Computed values

We ran r2SCAN+rVV10 on amorphous 42.4ZrO2–17.6Ta2O5–25.9GeO2–14.1TeO2 (mol%) (remark: a learned potential made the glass; this method failed its lab check; its conductivities tend to be low) and found that its kAF (T = 300 K) is 0.707 W/m·K and its 300 K thermal diffusivity is 0.316 mm²/s.